{"compound": "ordered K0.5Li0.5MnSi2O6", "space_group": "C2, #5", "method": "r2SCAN+U", "remark": "the magnetic order is undecided", "highest magnetic moment on any atom [Bohr magnetons]": 3.34, "μ_0M_s [T]": 0.39, "energy advantage of parallel spin alignment over the best alternative arrangement [meV per magnetic atom]": 0.0}
{"compound": "CuGaK2P2", "space_group": "Ibam, #72", "method": "r2SCAN+rVV10", "formation enthalpy [eV/atom]": -0.45}
{"compound": "BaSSe", "space_group": "C2/m, #12", "method": "HSE06", "calculated smallest direct band-gap energy Eg,dir [eV]": 2.41}
{"compound": "N8Si5Zr", "space_group": "I-4, #82", "system": "-1.5% biaxial strain in the (001) plane", "method": "GFN1-xTB (tight binding)", "remark": "doubtful", "harmonic mean of the directional hole effective masses [m₀]": 3.335}
{"compound": "AlSbTe", "space_group": "I-4m2, #119", "method": "r2SCANh", "calculated band-gap energy [eV]": 2.50}
{"compound": "Al2NiPt2Sr", "space_group": "Cmmm, #65", "method": "PBE", "V/N [Å³/atom]": 17.7}
{"compound": "Br8Ca5Hg3O4", "space_group": "Pm, #6", "method": "r2SCAN+rVV10", "mass per unit volume [g/cm3]": 5.06, "energy above the lowest-energy combination of other phases [meV/atom]": 32, "atomisation energy per atom [eV/atom]": 3.73}
{"compound": "CdTe", "system": "+1.2% biaxial strain in the (001) plane", "method": "GW (G0W0 from PBE)", "calculated band-gap energy [eV]": 1.33, "measured": "unstrained CdTe (F-43m): band gap = 1.45 eV (298 K)"}
{"compound": "In2Ga3As5", "space_group": "C2", "method": "HSE06@PBE", "calculated smallest valence-to-conduction band gap at the same k-point [eV]": 0.726, "measured": "Ga0.6In0.4As (alloy, F-43m): band gap = 0.9 eV (polycrystal, direct, n-type, extrapolated to 0 K, optical absorption)"}
{"compound": "ClF3Sr2", "space_group": "Pn-3m, #224", "method": "LDA", "remark": "doubtful", "harmonic mean of the directional hole effective masses [m₀]": 1.337}
{"compound": "As2Cr4Zr", "space_group": "P42/mnm, #136", "system": "double counting: fixed, kelvin: 600", "method": "PBEsol+DMFT at 600 K with a fixed double counting, paramagnetic", "Eg (DMFT, paramagnetic) [eV]": 0.0, "m*/m_DFT from DMFT": 2.9, "Sommerfeld parameter γ per f.u. in dynamical mean-field theory (DMFT) [mJ/(mol K²)]": 74.2, "largest long-lived local moment of the paramagnet along a single axis from dynamical mean-field theory [Bohr magnetons]": 1.5, "largest equal-time local moment along one axis in DMFT [Bohr magnetons]": 2.59}
{"compound": "barium–oxygen pair in a film of Al1Ga18In17N36 that is 8 nm thick", "method": "HSE06 multiphonon and radiative capture coefficients in Shockley-Read-Hall statistics", "log₁₀ of the Shockley-Read-Hall (SRH) carrier lifetime [s]": -7.86}